compound	symmetry	functional	remark	result
Ti2Sn3S4Se6	P3m1	BEEF-vdW	-	unit cell volume (Z = 1) 391.1 Å³; volume per atom 26.07 Å³
OTl2	R-3m, No. 166	r2SCAN+D3(BJ)	-	unit cell volume (hexagonal axes, Z = 6) 412.0 Å³; volume per atom 22.89 Å³
V3Co2	P4/mmm	PBEsol	-	unit cell volume 118.2 Å³; number of formula units Z 2
In2GaAlP4	Cm	CHGNet 0.3.0 (machine-learned potential)	-	unit cell volume (16 atoms) 369.2 Å³
CaCoSi	P4/nmm	r2SCAN+rVV10	-	unit cell volume (Z = 2) 112.1 Å³
BiCoK3MgO6	C2, No. 5	HSE06	-	unit cell volume (Z = 2) 326.8 Å³
BInN4Y2	Cm, No. 8	PBE	-	unit cell volume 294.1 Å³; number of atoms in the cell 16
MgPdPtSn	F-43m, No. 216	PBEsol	-	unit cell volume (16 atoms) 264.4 Å³
B2C2W3	P-6m2, No. 187	r²SCAN	-	unit cell volume (Z = 1) 67.97 Å³
AlAsB3N3	P-6m2, No. 187	LDA	-	unit cell volume (Z = 1) 107.9 Å³
Se4SnZn3	I-42m, No. 121	PBEsol	-	unit cell volume 408.5 Å³; number of formula units Z 2
Ba4KO4	I4/m, No. 87	r²SCAN	-	unit cell volume (18 atoms) 441.7 Å³
AlMo5W2	I4/mmm, No. 139	PBEsol	-	unit cell volume (16 atoms) 244.9 Å³; volume per atom 15.30 Å³
Cl6RbTa	R-3m, No. 166	PBEsol	doubtful: two programs disagree under PBEsol	unit cell volume (hexagonal axes, 24 atoms) 704.6 Å³; volume per atom 29.36 Å³
NbO6Pb2Sn	P4/mmm, No. 123	LDA	-	unit cell volume (10 atoms) 133.7 Å³
Mg2Y3	P4/mmm, No. 123	PET-MAD-S 1.6 (machine-learned potential)	-	unit cell volume 290.0 Å³; number of atoms in the cell 10
LuS3Sb	Pnma, No. 62	r2SCAN+rVV10	-	unit cell volume 486.6 Å³; number of formula units Z 4; volume per atom 24.33 Å³
BeMoTi2	P4/mmm, No. 123	r²SCAN	-	unit cell volume 57.80 Å³; number of formula units Z 1
NbO4Ti	Cmmm, No. 65	PBE	-	unit cell volume 136.2 Å³; number of atoms in the cell 12; volume per atom 11.35 Å³
ordered Hf0.5Zr1.5Pd	Fd-3m, No. 227	r²SCAN	-	unit cell volume 1949 Å³; number of atoms in the cell 96
Hg2Ge2As3P	C2	HSE06	-	unit cell volume 393.9 Å³; number of formula units Z 2
SnNbS2	P21/c	r2SCAN+rVV10	-	unit cell volume 334.6 Å³; number of formula units Z 4; volume per atom 20.91 Å³
H2Ni2Pt3Zn	P4/mmm, No. 123	PBE	-	unit cell volume 87.52 Å³; number of formula units Z 1
Au5Cu	P-62m	r²SCAN	-	unit cell volume 100.4 Å³; number of atoms in the cell 6